First-principles data

intermetallic AgMgBi (C2/m, No. 12)
functional: N12
unit cell volume: 287.9 Å³
number of formula units Z: 4
volume per atom: 23.99 Å³

PbNbCSn (R3m, No. 160)
functional: rVV10
unit cell volume (hexagonal axes, 12 atoms): 283.3 Å³

niobium molybdenum nitride NbMoN<sub>2</sub> (P3m1, No. 156)
functional: GGA-PBEsol
cell volume (4 atoms): 49.17 Å³

Rb<sub>2</sub>CP<sub>2</sub> (C2/m, No. 12)
functional: PET-OMat-S (machine-learned potential)
unit cell volume: 338.3 Å³
number of formula units Z: 2

Ge4STe3 (R3m)
functional: GGA-PBEsol
unit cell volume (hexagonal axes): 599.3 Å³
number of atoms in the cell: 24

double perovskite tricalcium tungstate
functional: SevenNet-0 (machine-learned potential)
volume of the conventional unit cell: 267.0 Å³
number of atoms in the cell: 20

DyCo(CN)6·4H2O (Cmcm)
functional: r²SCAN+rVV10
unit cell volume (104 atoms): 1206 Å³

barium gallium oxide Ba<sub>4</sub>Ga<sub>6</sub>O<sub>13</sub> (Iba2, No. 45)
functional: HSEsol
volume of the conventional unit cell: 1388 Å³
number of atoms in the cell: 92

MnGaAl2 (I4/mmm)
functional: r²SCAN
unit-cell volume (Z = 2): 114.7 Å³

Y2IrCuC (P4/mmm)
functional: HSE
conventional cell volume (Z = 1): 93.70 Å³
volume per atom: 18.74 Å³

BaSrFeNbO<sub>6</sub> (F-43m, No. 216)
functional: r²SCAN
volume of the conventional unit cell: 519.2 Å³
number of formula units Z: 4

δ-Al3Ni2 (P-3m1)
functional: rMS-RPBEl
volume of the unit cell (5 atoms): 68.66 Å³